DFT results

formula & space group & theory & computed band gap E$_g$ [eV] \\
\hline
C$_{11}$H$_8$AuCl$_2$N & #9 & HSE & 3.44 \\